r²SCAN+rVV10 and r²SCAN gives CuGa<sub>3</sub>As<sub>2</sub>Te<sub>2</sub> [P-4m2] a mean longitudinal polar phonon of 30 meV. r2SCAN meta-GGA gives Ba<sub>3</sub>ZrSn<sub>2</sub>O<sub>9</sub> [P-3m1] a mean longitudinal polar phonon of 62 meV. r²SCAN+rVV10 and r²SCAN gives YPSe<sub>3</sub>S [P-1] a mean longitudinal polar phonon of 26 meV. r²SCAN+rVV10 and r²SCAN predicts that As2Se3 [C2/m] has a mean longitudinal polar phonon of 20 meV. r²SCAN+rVV10 and r²SCAN predicts that As2S3O12 [P21/c] has a mean longitudinal polar phonon of 52 meV. r2SCAN meta-GGA predicts that Mg<sub>2</sub>TaN<sub>3</sub> [C2/m] has a mean longitudinal polar phonon of 78 meV. r2SCAN meta-GGA predicts that α-dysprosium(III) sulfide has a mean longitudinal polar phonon of 37 meV. r2SCAN meta-GGA predicts that ZnSeO<sub>3</sub> (zinc selenite) [Pbca] has a mean longitudinal polar phonon of 49 meV. r²SCAN+rVV10 and r²SCAN predicts that Ca<sub>2</sub>Sb<sub>2</sub>S<sub>5</sub> [P2<sub>1</sub>/c] has a mean longitudinal polar phonon of 31 meV. r2SCAN meta-GGA predicts that Cu<sub>2</sub>P<sub>7</sub> [C2/m] has a mean longitudinal polar phonon of 31 meV. r2SCAN meta-GGA gives Ho2ZrS5 [Pnma] a mean longitudinal polar phonon of 36 meV. r2SCAN meta-GGA gives Ca<sub>5</sub>P<sub>3</sub>H [P6<sub>3</sub>/mcm] a mean longitudinal polar phonon of 33 meV. r2SCAN meta-GGA predicts that CaScS<sub>2</sub>F [P4/nmm] has a mean longitudinal polar phonon of 43 meV. r2SCAN meta-GGA predicts that PrY<sub>3</sub>S<sub>6</sub> [P2<sub>1</sub>/m] has a mean longitudinal polar phonon of 39 meV. r2SCAN meta-GGA gives RhAsTe [P2<sub>1</sub>3] a mean longitudinal polar phonon of 29 meV. r2SCAN meta-GGA predicts that CoZr<sub>6</sub>Cl<sub>15</sub> [Im-3m] has a mean longitudinal polar phonon of 34 meV. r²SCAN+rVV10 and r²SCAN gives BiInS [C2/m] a mean longitudinal polar phonon of 30 meV. r2SCAN meta-GGA gives MgHfIrAl [F-43m] a mean longitudinal polar phonon of 27 meV.